r2SCAN run on K2BaTa2O7 (space group I4/mmm, tetragonal) finished: electron density-of-states effective mass = 1.2 m₀, conduction-band effective DOS at 300 K = 3.2e+19 cm⁻³, energy separation to the next conduction band = 0.07 eV, hole effective mass mp* = 3.7 m₀, mdh* = 5.5 m₀, effective valence band density of states (300 K) = 3.2e+20 cm⁻³
r2SCAN+rVV10 shifted to the HSE06 gap run on C15H15AsMoO3Si (space group P-1, triclinic) finished: n(589 nm) at 46° from the a axis = 2.03, index of refraction at 589 nm along a principal axis tilted 25° from b = 2.12, principal index of refraction at λ = 589 nm with vibration direction 34° from c = 2.15
r2SCAN run on ZrCuIn (space group F-43m, cubic) finished: Pugh ratio (K/G) = 1.72, longitudinal wave speed cL = 5.09 km/s, speed of sound (transverse waves) = 2.91 km/s, vm = 3.24 km/s, Debye characteristic temperature = 356 K, lower limit of lattice thermal conductivity = 0.83 W m⁻¹ K⁻¹
r2SCAN+rVV10 run on Pt (111) coating on SrO-terminated SrTiO3 (001) (cubic perovskite type) finished: separation between the metal and substrate slabs = 2.42 Å